Calculated properties

r²SCAN run on Al5As4Sb in I-4, #82 finished: unit cell volume = 481.6 Å³, number of formula units Z = 2
r²SCAN run on SrCu2Zn3 in P6/mmm, #191 finished: cell volume V = 103.1 Å³, number of formula units Z = 1